PBEsol run on cubic Li2AgIn (F-43m, #216) finished: density of states within about 0.2 eV of the Fermi level = 0.319 states/eV per atom, mean Fermi velocity = 10.38 10⁵ m/s, shear modulus (Hill average) = 21.44 GPa, Young's modulus (Hill average) = 56.46 GPa, elastic constant C11 = 61.55 GPa, elastic constant C12 = 46.14 GPa
PBE run on tetragonal HgMgBi (P4/nmm, #129) (remark: doubtful) finished: density of states within about 0.2 eV of the Fermi level = 0.410 states/eV per atom
PBEsol run on 4H-Ag, -1.5% biaxial strain in the (0001) plane finished: density of states within about 0.2 eV of the Fermi level = 0.269 states/eV per atom, mean Fermi velocity = 13.79 10⁵ m/s, Drude plasma energy (mean over directions) = 9.128 eV, Drude plasma energy (in the basal plane) = 9.163 eV, Drude plasma energy (along c) = 9.058 eV, resistivity times mean free path, ρλ (mean over directions) = 8.266 10⁻¹⁶ Ω m² [experiment: unstrained Ag (Fm-3m): plasma energy 9.2 eV (optical constants), plasma energy 9.1 eV (300 K, infrared Drude fit), plasma energy 9.17 eV (Drude fit to measured dielectric function)]
BLYP run on trigonal AgSb (P3m1, #156) (remark: doubtful: it relaxed to a cell whose proportions differ from the given one's by over 8%) finished: density of states within about 0.2 eV of the Fermi level = 0.477 states/eV per atom, mean Fermi velocity = 7.439 10⁵ m/s